Simulation summary

compound	space group	case	theory	remark	result
zinc oxide (ZnO)	-	V_{O}–N_{O} pair	PBE0	-	transition level above valence band (+2/+1) 0.92 eV; transition level above valence band (+1/-1) 2.50 eV
YbBiO4	P2/c	-	DFT-r2SCAN	-	energy above hull 0.0 meV/atom; cohesive energy 4.63 eV/atom; density 9.73 g/cm³; formation energy with spin-orbit coupling -1.965 eV/atom
cubic Au(110) on cubic CdS(110)	-	-	r²SCAN+rVV10	-	shortest distance across 2.39 Å; interface dipole -0.154 eV
MgGa2SiAs4	I-42m	Sn on Ga's site, in the growth that favours it most	r²SCAN with HSE06 band edges	-	formation energy with Fermi level at valence band top (charge +1) -0.58 eV; formation energy with Fermi level at valence band top (charge 0) 0.96 eV; formation energy with Fermi level at valence band top (charge -1) 2.89 eV
CaAu8Ga2	C2/m	-	DFT-r2SCAN	-	calculated band gap with spin-orbit coupling 0.00 eV
intermetallic CaMgIn3	I-4m2, No. 119	-	DFT-r2SCAN	-	formation energy -0.37 eV per atom
GeAsTe3	P21/m, No. 11	-	r²SCAN+rVV10	without LO-TO splitting	highest zone-center phonon frequency 204 cm⁻¹
intermetallic Y2Pt3Zn	R-3m, No. 166	-	MACE-MPA-0 (machine-learned potential)	-	volume 18.8 Å³ per atom
intermetallic La2Co	C2/m, No. 12	-	r²SCAN+rVV10	-	interband ε2 (0.5 eV) 57; interband ε2 (0.75 eV) 54; interband ε2 (1 eV) 39; interband ε2 (1.25 eV) 32; interband ε2 (1.5 eV) 29; interband ε2 (2 eV) 26
Y2Mg2Ge3	C2/m	-	DFT-r2SCAN	-	nearest neighbours (Ge–Ge) 2.47 Å; nearest neighbours (Mg–Ge) 2.63 Å; nearest neighbours (Y–Ge) 2.87 Å
Se2S	P1, No. 1	CB electrons	r²SCAN with spin–orbit coupling	-	Seebeck coefficient at 900 K (doping 1e+18 per cm³) -622 μV/K; Seebeck coefficient at 900 K (doping 1e+19 per cm³) -425 μV/K; Seebeck coefficient at 900 K (doping 1e+20 per cm³) -233 μV/K; Seebeck coefficient at 900 K (doping 1e+21 per cm³) -88 μV/K
Sr2Mg4CuAu	C2/m	2 + 2 superlattice	DFT-PBEsol	-	formation energy -0.29 eV per atom